DFT results

CuCo3O4 (P42/mmc) | r2SCAN+U | calculated minimum direct energy gap: 0.99 eV
Ca4Al6O12Te (I-43m) | DFT-HSE06 | calculated minimum direct energy gap: 4.19 eV | calculated band gap with SOC: 3.98 eV | calculated Eg^dir (with SOC): 3.98 eV
U(C2O4)2·2H2O (C2/c, No. 15) | DFT-HSE06 | calculated minimum direct energy gap: 3.17 eV
Rb3PrTb2Te6 (C2/m, No. 12) | r2SCAN+rVV10 (remark: 4f levels left out) | calculated minimum direct energy gap: 2.12 eV | calculated band gap with SOC: 1.26 eV | calculated Eg^dir (with SOC): 2.00 eV